First-principles data

Task: estimate the PBEsol result for ordered NiS0.5Te0.5 (P-4m2).
Answer: lowest optical phonon frequency at Γ (imaginary shown as negative) 49.63 cm⁻¹

Task: estimate the rVV10 result for PtTiNb2S8 (P3m1).
Answer: lowest optical phonon frequency at Γ (imaginary shown as negative) 21.34 cm⁻¹

Q: What does HISS give for SiS2 (P3_221) (at 3 GPa)?
A: The lowest optical phonon frequency at Γ (imaginary shown as negative) is 75.52 cm⁻¹.

Q: What does PBEsol give for Hg3SbI3 (Pm)?
A: The lowest optical phonon frequency at Γ (imaginary shown as negative) is 12.64 cm⁻¹.

Task: estimate the PBEsol result for CoIrAg (I4mm).
Answer: lowest optical phonon frequency at Γ (imaginary shown as negative) 103.7 cm⁻¹

Q: What does PBEsol give for Al2SnTe (I-42d)?
A: The lowest optical phonon frequency at Γ (imaginary shown as negative) is 53.24 cm⁻¹.

Q: What does HSE06+D3(BJ) give for PtSeTe (P-3m1)?
A: The lowest optical phonon frequency at Γ (imaginary shown as negative) is 51.78 cm⁻¹.

Q: What does MACE-MPA-0 (machine-learned potential) give for Li5Pd (P-62m)?
A: The lowest optical phonon frequency at Γ (imaginary shown as negative) is 123.9 cm⁻¹.

Task: estimate the r2SCAN result for ZrCuIn (F-43m) (on the lattice of ZrAuIn).
Answer: lowest optical phonon frequency at Γ (imaginary shown as negative) 137.6 cm⁻¹

Task: estimate the PET-MAD-S 1.6 (machine-learned potential) result for Hf2Si (I4/mcm) (+2% uniaxial strain along [110]).
Answer: lowest optical phonon frequency at Γ (imaginary shown as negative) 104.4 cm⁻¹

Task: estimate the PBEsol result for K2YO6I (Fm-3m).
Answer: lowest optical phonon frequency at Γ (imaginary shown as negative) 101.5 cm⁻¹, mean clamped-ion dielectric constant 3.723, static refractive index n(0) averaged over directions 1.929 and birefringence (ne − no) 0.000

Task: estimate the PBEsol result for CO2 (Cc).
Answer: lowest optical phonon frequency at Γ (imaginary shown as negative) 133.7 cm⁻¹, mean clamped-ion dielectric constant 3.201 and static refractive index n(0) averaged over directions 1.789
In experiments on CO2 (cubic), the refractive index is 1.4 (at 589 nm, solid CO2).

Q: What does PET-OMat-S (machine-learned potential) give for CoRu6Cu5 (Immm)?
A: The lowest optical phonon frequency at Γ (imaginary shown as negative) is 72.50 cm⁻¹.

Q: What does PET-OMat-S (machine-learned potential) give for Ga2Al2PSb3 (R3m)?
A: The lowest optical phonon frequency at Γ (imaginary shown as negative) is 39.27 cm⁻¹.

Task: estimate the PBEsol result for RhNi3Zn4 (P4/mmm).
Answer: lowest optical phonon frequency at Γ (imaginary shown as negative) 71.16 cm⁻¹

Task: estimate the PBEsol result for ordered Hg0.75Zn0.25S (P-43m).
Answer: lowest optical phonon frequency at Γ (imaginary shown as negative) 25.23 cm⁻¹

Task: estimate the PBEsol result for Co5Ga (Cmmm).
Answer: lowest optical phonon frequency at Γ (imaginary shown as negative) 141.7 cm⁻¹

Task: estimate the PET-MAD-S 1.6 (machine-learned potential) result for Ra2LaSbO6 (R-3).
Answer: lowest optical phonon frequency at Γ (imaginary shown as negative) 29.76 cm⁻¹

Task: estimate the vdW-DF3-opt1 result for beta-PbO2 (P4_2/mnm) (+2.4% biaxial strain in the (100) plane, other dimensions held).
Answer: lowest optical phonon frequency at Γ (imaginary shown as negative) 58.13 cm⁻¹

Task: estimate the PBEsol result for MoGeO2 (R-3m) (-3% uniaxial strain along [11-20], other dimensions held).
Answer: lowest optical phonon frequency at Γ (imaginary shown as negative) 74.82 cm⁻¹

Q: What does PBEsol give for RuPt5 (Cmmm) (on the lattice of RuIr5)?
A: The lowest optical phonon frequency at Γ (imaginary shown as negative) is 121.8 cm⁻¹.

Q: What does PBEsol give for Mg3Zn3S2Te3Se (Cm) (+1% uniaxial strain along [010])?
A: The lowest optical phonon frequency at Γ (imaginary shown as negative) is 34.94 cm⁻¹, the mean clamped-ion dielectric constant is 6.415 and the static refractive index n(0) averaged over directions is 2.533.

Task: estimate the HSE06 result for BaMgIn3 (I-4m2).
Answer: lowest optical phonon frequency at Γ (imaginary shown as negative) 48.59 cm⁻¹

Task: estimate the PET-OMat-S (machine-learned potential) result for MnCoNiAl (F-43m).
Answer: lowest optical phonon frequency at Γ (imaginary shown as negative) 211.3 cm⁻¹